At the r2SCAN+rVV10 shifted to the HSE06 gap level, Nb3TeI7 (space group P3m1, no. 156) shows a theoretical onset–gap separation (E_onset − E_gap) of 0.10 eV, a photon energy hν at the 10 per micron onset of direct absorption of 1.74 eV, an absorption coefficient at 589 nm from direct transitions of 17 per μm and a maximum theoretical PV efficiency for a 0.5-micrometer-thick absorber (direct absorption only) of 30.5 %.
According to r2SCAN shifted to the HSE06 gap, SrTe2F11 (space group Ibam) has a theoretical onset–gap separation (E_onset − E_gap) of 0.06 eV, a photon energy hν at the 10 per micron onset of direct absorption of 2.14 eV, an absorption coefficient at 589 nm from direct transitions of 1.1 per μm and a maximum theoretical PV efficiency for a 0.5-micrometer-thick absorber (direct absorption only) of 16.2 %.
According to r2SCAN+rVV10 shifted to the HSE06 gap, C4H12N6O4S2 (space group C2/c) has a theoretical onset–gap separation (E_onset − E_gap) of 0.16 eV, a photon energy hν at the 10 per micron onset of direct absorption of 3.21 eV, an absorption coefficient at 589 nm from direct transitions of 0.00 per μm and a maximum theoretical PV efficiency for a 0.5-micrometer-thick absorber (direct absorption only) of 2.6 %.
According to r2SCAN+rVV10 shifted to the HSE06 gap, C20H18N8NiS4 (space group P-1) has a theoretical onset–gap separation (E_onset − E_gap) of 0.08 eV, a photon energy hν at the 10 per micron onset of direct absorption of 2.35 eV, an absorption coefficient at 589 nm from direct transitions of 0.00 per μm and a maximum theoretical PV efficiency for a 0.5-micrometer-thick absorber (direct absorption only) of 15.9 %.
According to r2SCAN shifted to the HSE06 gap, Sr2ZrGeS5 (space group Cmc21) has a theoretical onset–gap separation (E_onset − E_gap) of 0.47 eV, a photon energy hν at the 10 per micron onset of direct absorption of 2.02 eV, an absorption coefficient at 589 nm from direct transitions of 14 per μm and a maximum theoretical PV efficiency for a 0.5-micrometer-thick absorber (direct absorption only) of 16.7 %.
At the r2SCAN+rVV10 shifted to the HSE06 gap level, AgCuIn2Te2Se2 (space group C2, no. 5) shows a theoretical onset–gap separation (E_onset − E_gap) of 0.04 eV, a photon energy hν at the 10 per micron onset of direct absorption of 2.00 eV, an absorption coefficient at 589 nm from direct transitions of 12 per μm and a maximum theoretical PV efficiency for a 0.5-micrometer-thick absorber (direct absorption only) of 24.5 %.
According to r2SCAN+rVV10 shifted to the HSE06 gap, Sr2MgBiP (space group Cmc2_1, no. 36) has a theoretical onset–gap separation (E_onset − E_gap) of 0.51 eV, a photon energy hν at the 10 per micron onset of direct absorption of 2.44 eV, an absorption coefficient at 589 nm from direct transitions of 3.4 per μm and a maximum theoretical PV efficiency for a 0.5-micrometer-thick absorber (direct absorption only) of 17.6 %.
According to r2SCAN+rVV10 shifted to the HSE06 gap, AgZn2AlTe4 (space group I-42m, no. 121) has a theoretical onset–gap separation (E_onset − E_gap) of 0.09 eV, a photon energy hν at the 10 per micron onset of direct absorption of 3.06 eV, an absorption coefficient at 589 nm from direct transitions of 0.28 per μm and a maximum theoretical PV efficiency for a 0.5-micrometer-thick absorber (direct absorption only) of 18.2 %.
According to r2SCAN shifted to the HSE06 gap, LaRhH4 (space group Immm, no. 71) has a theoretical onset–gap separation (E_onset − E_gap) of 0.11 eV, a photon energy hν at the 10 per micron onset of direct absorption of 1.48 eV, an absorption coefficient at 589 nm from direct transitions of 14 per μm and a maximum theoretical PV efficiency for a 0.5-micrometer-thick absorber (direct absorption only) of 29.2 %.
At the r2SCAN shifted to the HSE06 gap level, Na2CaGe (space group Pmmn, no. 59) shows a theoretical onset–gap separation (E_onset − E_gap) of 0.35 eV, a photon energy hν at the 10 per micron onset of direct absorption of 1.11 eV, an absorption coefficient at 589 nm from direct transitions of 57 per μm and a maximum theoretical PV efficiency for a 0.5-micrometer-thick absorber (direct absorption only) of 0.4 %.
At the r2SCAN+rVV10 shifted to the HSE06 gap level, Na4TbY3Te8 (space group R-3m, no. 166) (remark: 4f levels left out) shows a theoretical onset–gap separation (E_onset − E_gap) of 1.02 eV, a photon energy hν at the 10 per micron onset of direct absorption of 2.94 eV, an absorption coefficient at 589 nm from direct transitions of 0.0076 per μm and a maximum theoretical PV efficiency for a 0.5-micrometer-thick absorber (direct absorption only) of 4.2 %.
According to r2SCAN+rVV10 shifted to the HSE06 gap, CsLiNd2Se4 (space group Cmcm, no. 63) (remark: 4f levels left out) has a theoretical onset–gap separation (E_onset − E_gap) of 0.40 eV, a photon energy hν at the 10 per micron onset of direct absorption of 3.17 eV, an absorption coefficient at 589 nm from direct transitions of 0.00 per μm and a maximum theoretical PV efficiency for a 0.5-micrometer-thick absorber (direct absorption only) of 8.8 %.